Computed values

- thallium manganese sulfide (TlMn2S4) in P2/m: r2SCAN theoretical band gap with spin-orbit coupling 0.00 eV